Computed values

rVV10 predicts that a sheet of ReSeTe in P-1 (2 layers) has a cleaving energy of 0.44 J m-2.
rVV10 gives a two-dimensional crystal of Hf₂TiTe₆ in #12 (2 layers) a cleaving energy of 0.40 J m-2.
rVV10 predicts that a two-dimensional crystal of WSTe in #6 (1 layer) has a cleaving energy of 0.46 J m-2.
r²SCAN+rVV10 gives a sheet of PbClI in P3m1 (2 layers) a cleaving energy of 0.18 J m-2.